* Ca1 O4 Sc2 (Cmcm), antisite Sc on the Ca sublattice (Sc_Ca): DD-RSH-CAM trap level E_t − E_v (0/1+) 5.88 eV, trap depth E_c − E_t (0/1+) 0.03 eV
* zinc-blende InAs (F4̄3m), interstitial As (Asᵢ): r²SCAN+rVV10 with HSE06 band edges trap level E_t − E_v (0/1+) 0.42 eV, trap depth E_c − E_t (0/1+) 0.00 eV
* yttrium aluminium monoclinic (Y₄Al₂O₉), interstitial O (Oᵢ): r²SCAN with HSE06 band edges trap level E_t − E_v (1+/2+) 0.02 eV, trap depth E_c − E_t (1+/2+) 6.11 eV, trap level E_t − E_v (0/1+) 1.11 eV, trap depth E_c − E_t (0/1+) 5.02 eV, trap level E_t − E_v (2-/0) 2.55 eV, trap depth E_c − E_t (2-/0) 3.58 eV
* B1 Cu2 Ga1 S4 (I4̄), Cr substituting for Cu (Cr_Cu), Wyckoff position 2a (0, 0, 0): r²SCAN with HSE06 band edges trap level E_t − E_v (1+/2+) 0.24 eV, trap depth E_c − E_t (1+/2+) 2.84 eV, trap level E_t − E_v (0/1+) 1.02 eV, trap depth E_c − E_t (0/1+) 2.06 eV, trap level E_t − E_v (1-/0) 2.38 eV, trap depth E_c − E_t (1-/0) 0.69 eV
* C₁₉H₂₀O (Cmc2₁), vacancy on the H sublattice (V_H), 8b site (0.09, 0.03, 0.13): HSE06 trap level E_t − E_v (0/1+) 1.09 eV, trap depth E_c − E_t (0/1+) 3.29 eV, trap level E_t − E_v (1-/0) 3.61 eV, trap depth E_c − E_t (1-/0) 0.77 eV
* Cd2 S1 Se2 Zn1 (Cmc2₁), vacancy on the Zn sublattice (V_Zn): r²SCAN+rVV10 with HSE06 band edges (remark: further charges may be stable) trap level E_t − E_v (0/2+) 0.35 eV, trap depth E_c − E_t (0/2+) 1.67 eV, trap level E_t − E_v (2-/1-) 0.98 eV, trap depth E_c − E_t (2-/1-) 1.05 eV
* Ag1 In1 Te3 Zn1 (Cm), vacancy on the Zn sublattice (V_Zn): r²SCAN+rVV10 with HSE06 band edges (remark: further charges may be stable) trap level E_t − E_v (2-/1-) 0.31 eV, trap depth E_c − E_t (2-/1-) 0.71 eV
* ScInO3 (R-3), Mg on In's site: r²SCAN with HSE06 band edges (remark: further charges may be stable) trap level E_t − E_v (1-/0) 1.04 eV, trap depth E_c − E_t (1-/0) 3.84 eV
* Al2 Cu2 S3 Te1 (C2), vacancy on the Cu sublattice (V_Cu): r²SCAN with HSE06 band edges trap level E_t − E_v (1-/0) 0.11 eV, trap depth E_c − E_t (1-/0) 2.27 eV
* CaTiTeO6 (P312), N on O's site: r²SCAN with HSE06 band edges trap level E_t − E_v (0/1+) 1.35 eV, trap depth E_c − E_t (0/1+) 2.94 eV, trap level E_t − E_v (1-/0) 2.56 eV, trap depth E_c − E_t (1-/0) 1.74 eV
* MoO3 (Pna21), O vacancy, site 4a at 0.2 0.29 0.46: DD-RSH-CAM (remark: further charges may be stable) trap level E_t − E_v (1+/2+) 3.13 eV, trap depth E_c − E_t (1+/2+) 0.77 eV
* La2SiO4Se (Pbcm), P on Si's site: DD-RSH-CAM trap level E_t − E_v (1-/1+) 3.16 eV, trap depth E_c − E_t (1-/1+) 1.25 eV
* Cd1 Mg4 S5 (I4̄m2), N substituting for S (N_S), 4f site at (0, 0.5, 0.65): HSE06 trap level E_t − E_v (1-/0) 1.06 eV, trap depth E_c − E_t (1-/0) 2.68 eV
* O6 Pd1 Sr3 Zn1 (R3̄c), vacancy on the O sublattice (V_O): HSE06 trap level E_t − E_v (1+/2+) 0.55 eV, trap depth E_c − E_t (1+/2+) 3.28 eV, trap level E_t − E_v (0/1+) 1.62 eV, trap depth E_c − E_t (0/1+) 2.20 eV, trap level E_t − E_v (1-/0) 2.75 eV, trap depth E_c − E_t (1-/0) 1.08 eV
* F1 K3 O4 Se1 (I4/mcm), S substituting for O (S_O): r²SCAN with HSE06 band edges (remark: further charges may be stable) trap level E_t − E_v (1+/2+) 1.12 eV, trap depth E_c − E_t (1+/2+) 5.09 eV, trap level E_t − E_v (0/1+) 1.22 eV, trap depth E_c − E_t (0/1+) 5.00 eV
* BaMgO2 (Cmcm), interstitial H: DD-RSH-CAM trap level E_t − E_v (1-/1+) 4.72 eV, trap depth E_c − E_t (1-/1+) 1.52 eV
* Cu1 Nb13 O33 (C2/m), Cl substituting for O (Cl_O), 4i Wyckoff site with reduced coordinates (0.2, 0, 0.53): HSE06 (remark: By its imaginary polar vibration the perfect crystal would distort at 0 K, and these numbers are for the undistorted form) trap level E_t − E_v (0/1+) 1.97 eV, trap depth E_c − E_t (0/1+) 0.00 eV
* SrThBr6 (Pmma), interstitial H: r²SCAN+rVV10 with HSE06 band edges trap level E_t − E_v (1-/1+) 2.23 eV, trap depth E_c − E_t (1-/1+) 1.58 eV
* zircon-type ZrSiO₄, P substituting for Si paired with a vacancy on the Si sublattice (P_Si–V_Si): r2SCAN (remark: P_Si–v_Si can rearrange into a lower defect) trap level E_t − E_v (3-/0) 1.72 eV
* Be1 O3 Zn2 (Imm2), interstitial Zn (Znᵢ): r²SCAN with HSE06 band edges (remark: further charges may be stable) trap level E_t − E_v (1+/2+) 3.42 eV, trap depth E_c − E_t (1+/2+) 0.15 eV
* ferroelectric orthorhombic ZrO₂, Pt substituting for Zr (Pt_Zr): r²SCAN with HSE06 band edges trap level E_t − E_v (2-/1-) 3.04 eV, trap depth E_c − E_t (2-/1-) 2.45 eV, trap level E_t − E_v (4-/2-) 3.91 eV, trap depth E_c − E_t (4-/2-) 1.59 eV
* H10 Mg3 Rb4 (Cmce), Er substituting for Mg (Er_Mg), Wyckoff site 8f, x = 0, y = 0.12, z = 0.84: r²SCAN with HSE06 band edges (remark: 4f levels left out) trap level E_t − E_v (0/1+) 3.00 eV, trap depth E_c − E_t (0/1+) 1.47 eV, trap level E_t − E_v (1-/0) 4.13 eV, trap depth E_c − E_t (1-/0) 0.33 eV
* Cd1 Mg1 Se2 (P4̄m2), N substituting for Se (N_Se): HSE06 trap level E_t − E_v (2+/3+) 0.02 eV, trap depth E_c − E_t (2+/3+) 2.47 eV, trap level E_t − E_v (1+/2+) 0.06 eV, trap depth E_c − E_t (1+/2+) 2.44 eV, trap level E_t − E_v (1-/1+) 0.53 eV, trap depth E_c − E_t (1-/1+) 1.97 eV
* wurtzite AlSb, Be substituting for Al (Be_Al): HSE06 trap level E_t − E_v (1-/0) 0.05 eV, trap depth E_c − E_t (1-/0) 1.59 eV